Calculated properties

r²SCAN predicts that Ca2NiPt3Sb4 (space group P-4m2, no. 115) has a calculated band gap of 0.00 eV.

HSE06 gives Sc4W2Sn3C3 (space group C2/c, no. 15) a calculated band gap of 0.00 eV.

r²SCAN gives MgZrPdAg (space group F-43m, no. 216) a calculated band gap of 0.00 eV.

HSE06 gives Ag3IrBr8 (space group R-3m, no. 166) a calculated band gap of 0.00 eV.

r2SCAN+rVV10+SOC predicts that NbS (space group P-6m2) (-1% biaxial strain in the (10-10) plane) has a calculated band gap of 0.00 eV.

HSE06 predicts that La2HgO4 (space group C2/m, no. 12) has a calculated band gap of 3.80 eV.

r²SCAN predicts that BiMgO(AsO4) (space group P-1) has a calculated band gap of 4.07 eV.

HSE06 gives La2HfN2S2 (space group I4/mmm, no. 139) a calculated band gap of 1.79 eV.